- Ti4GaAl5 [P4/m]: r²SCAN mean Bader basin volume (Ti) 12.5 Å³, mean Bader basin volume (Ga) 19.9 Å³, mean Bader basin volume (Al) 17.8 Å³
- Pt2SbTe [R3m]: r2SCAN+rVV10 mean Bader basin volume (Pt) 20.3 Å³, mean Bader basin volume (Sb) 23.4 Å³, mean Bader basin volume (Te) 25.7 Å³
- NaFeCrF6 [P321]: r2SCAN+U mean Bader basin volume (Na) 8.0 Å³, mean Bader basin volume (Fe) 9.9 Å³, mean Bader basin volume (Cr) 7.5 Å³, mean Bader basin volume (F) 14.5 Å³
- Mn3BrCl7 [P3m1]: r2SCAN+U+rVV10 mean Bader basin volume (Mn) 10.1 Å³, mean Bader basin volume (Br) 32.1 Å³, mean Bader basin volume (Cl) 28.9 Å³
- PdPt6Al [P4/mmm]: r²SCAN mean Bader basin volume (Pd) 13.7 Å³, mean Bader basin volume (Pt) 16.8 Å³, mean Bader basin volume (Al) 4.8 Å³
- ZnRhF7 [Imma]: r²SCAN mean Bader basin volume (Zn) 8.5 Å³, mean Bader basin volume (Rh) 9.6 Å³, mean Bader basin volume (F) 14.6 Å³
- SrCu2GeS4 [Pmn21]: r²SCAN mean Bader basin volume (Sr) 19.8 Å³, mean Bader basin volume (Cu) 15.1 Å³, mean Bader basin volume (Ge) 13.1 Å³, mean Bader basin volume (S) 26.7 Å³
- C14H8Cl2CuO4 [P21/c]: r2SCAN+rVV10 mean Bader basin volume (Cu) 11.2 Å³, mean Bader basin volume (H) 6.1 Å³, mean Bader basin volume (C) 9.3 Å³, mean Bader basin volume (O) 14.3 Å³, mean Bader basin volume (Cl) 29.7 Å³